formula; space group; method; result
La₃S₈Tl₃Zr; R3̄m; DFT-HSE06; "calculated minimum vertical gap between the valence and conduction bands 1.92 eV; calculated fundamental gap including spin–orbit effects 1.89 eV; calculated min. direct gap (incl. SOC) 1.89 eV"
Ce₂NpS₆Tl₂; C2/m; r2SCAN+rVV10; "effective density of states for holes at T = 300 K 8.4e+20 cm^-3; separation of the two highest valence bands in the VBM spin channel 0.00 eV; separation of the valence-band edges of the two spin channels 1.34 eV"